Computed values

With r2SCAN, we obtain for the potassium indium sulfide KInS<sub>2</sub> in R-3m a quadrupole coupling size (In) of 36.2 MHz, a highest NQR line (In) of 6.04 MHz, a field gradient Vzz (S) of -3.48 ×10²¹ V/m², a field gradient's asymmetry (S) of 0.00, a quadrupole coupling size (S) of 5.83 MHz and a highest NQR line (S) of 2.92 MHz. Calculations on Pd2SmGe2 in I4/mmm with r2SCAN yield a quadrupole coupling size (Ge) of 25.4 MHz and a highest NQR line (Ge) of 4.23 MHz. Calculations on C<sub>12</sub>H<sub>8</sub>Br<sub>2</sub>CoN<sub>4</sub> in Pnnm with r²SCAN+rVV10 yield a quadrupole coupling size (Br) of 118 MHz and a highest NQR line (Br) of 59.3 MHz. With r²SCAN+rVV10, we obtain for LaBi2Cu2O4Se2 in I4/mmm a quadrupole coupling size (Bi) of 203 MHz, a highest NQR line (Bi) of 33.9 MHz, a field gradient Vzz (Cu) of 2.61 ×10²¹ V/m², a field gradient's asymmetry (Cu) of 0.00, a quadrupole coupling size (Cu) of 13.9 MHz and a highest NQR line (Cu) of 6.94 MHz. Calculations on CsNaFe<sub>9</sub>(PO<sub>4</sub>)<sub>6</sub>F<sub>2</sub> in P-1 with r²SCAN+U yield a quadrupole coupling size (Na) of 2.25 MHz, a highest NQR line (Na) of 1.23 MHz, a field gradient Vzz (F) of -5.31 ×10²¹ V/m² and a field gradient's asymmetry (F) of 0.64. Calculations on the rubidium palladium telluride RbPdTe in C2/m with r²SCAN+rVV10 yield a quadrupole coupling size (Pd) of 69.5 MHz, a highest NQR line (Pd) of 18.4 MHz, a field gradient Vzz (Te) of -36.1 ×10²¹ V/m² and a field gradient's asymmetry (Te) of 0.20. With r2SCAN, we obtain for the cobalt iridium antimonide Co<sub>2</sub>IrSb<sub>6</sub> in P-31m a quadrupole coupling size (Sb) of 373 MHz and a highest NQR line (Sb) of 111 MHz. With r2SCAN, we obtain for the rubidium lithium cobalt hydride Rb<sub>2</sub>LiCoH<sub>6</sub> in P-3m1 a quadrupole coupling size (Li) of 0.330 MHz, a highest NQR line (Li) of 0.165 MHz, a field gradient Vzz (Co) of 0.64 ×10²¹ V/m², a field gradient's asymmetry (Co) of 0.00, a quadrupole coupling size (Co) of 6.53 MHz and a highest NQR line (Co) of 1.40 MHz. Calculations on Yb<sub>2</sub>SI<sub>2</sub> in R-3m with r²SCAN+rVV10 yield a quadrupole coupling size (I) of 103 MHz and a highest NQR line (I) of 30.9 MHz. Calculations on the potassium strontium magnesium chloride K<sub>3</sub>SrMg<sub>2</sub>Cl<sub>9</sub> in P-3m1 with r²SCAN+rVV10 yield a quadrupole coupling size (Mg) of 0.370 MHz and a highest NQR line (Mg) of 0.111 MHz. Calculations on YBi<sub>2</sub>Cu<sub>2</sub>O<sub>4</sub>Se<sub>2</sub> in I4/mmm with r2SCAN yield a quadrupole coupling size (O) of 3.99 MHz, a highest NQR line (O) of 1.06 MHz, a field gradient Vzz (Se) of -6.41 ×10²¹ V/m² and a field gradient's asymmetry (Se) of 0.00. Calculations on CaHfZr2N4 in Imma with r2SCAN yield a quadrupole coupling size (Hf) of 267 MHz and a highest NQR line (Hf) of 57.2 MHz. Calculations on CsCrF4 in P-62m with r²SCAN+U yield a quadrupole coupling size (Cr) of 14.2 MHz and a highest NQR line (Cr) of 7.08 MHz. Calculations on V<sub>6</sub>NiPt intermetallic in Pm-3 with r2SCAN yield a quadrupole coupling size (Ni) of 1.07 MHz and a highest NQR line (Ni) of 0.578 MHz. With r2SCAN, we obtain for BaIrIn intermetallic in C2/m a quadrupole coupling size (In) of 318 MHz and a highest NQR line (In) of 53.0 MHz. Calculations on the scandium aluminum boride ScAlB<sub>3</sub> in Cmcm with r2SCAN yield a quadrupole coupling size (Al) of 11.3 MHz and a highest NQR line (Al) of 3.37 MHz. Calculations on the calcium tantalum fluoride CaTaF<sub>7</sub> in P2<sub>1</sub>/m with r2SCAN yield a quadrupole coupling size (Ta) of 620 MHz and a highest NQR line (Ta) of 132 MHz. Calculations on Ir<sub>2</sub>MoAl intermetallic in P4/mmm with r2SCAN yield a quadrupole coupling size (Al) of 1.19 MHz and a highest NQR line (Al) of 0.356 MHz. With r²SCAN+rVV10, we obtain for the calcium lanthanum tin oxide CaLa<sub>2</sub>SnO in P4/mmm a quadrupole coupling size (La) of 47.9 MHz, a highest NQR line (La) of 10.1 MHz, a field gradient Vzz (Sn) of -5.64 ×10²¹ V/m², a field gradient's asymmetry (Sn) of 0.00, a field gradient Vzz (O) of 0.59 ×10²¹ V/m² and a field gradient's asymmetry (O) of 0.00. Calculations on Hf2VZn in P4/mmm with r2SCAN yield a quadrupole coupling size (V) of 3.37 MHz, a highest NQR line (V) of 0.722 MHz, a field gradient Vzz (Zn) of -0.06 ×10²¹ V/m², a field gradient's asymmetry (Zn) of 0.00, a quadrupole coupling size (Zn) of 0.173 MHz and a highest NQR line (Zn) of 0.052 MHz. Calculations on C4H9NO2S in P-1 with r²SCAN+rVV10 yield a quadrupole coupling size (S) of 38.8 MHz and a highest NQR line (S) of 20.9 MHz. Calculations on BaCa<sub>2</sub>(PO<sub>4</sub>)<sub>2</sub> in R-3 with r2SCAN yield a quadrupole coupling size (Ca) of 0.998 MHz, a highest NQR line (Ca) of 0.214 MHz, a field gradient Vzz (P) of -1.26 ×10²¹ V/m² and a field gradient's asymmetry (P) of 0.00. Calculations on ZrGeMoO6 in P42nm with r²SCAN+U yield a quadrupole coupling size (Ge) of 8.27 MHz, a highest NQR line (Ge) of 1.37 MHz, a field gradient Vzz (Mo) of -17.4 ×10²¹ V/m², a field gradient's asymmetry (Mo) of 0.68, a quadrupole coupling size (Mo) of 9.26 MHz and a highest NQR line (Mo) of 2.58 MHz. Calculations on the copper indium gallium selenide Cu<sub>2</sub>InGaSe<sub>4</sub> in I-42m with r2SCAN yield a quadrupole coupling size (In) of 46.6 MHz, a highest NQR line (In) of 7.77 MHz, a field gradient Vzz (Ga) of -0.62 ×10²¹ V/m², a field gradient's asymmetry (Ga) of 0.00, a quadrupole coupling size (Ga) of 2.57 MHz and a highest NQR line (Ga) of 1.29 MHz.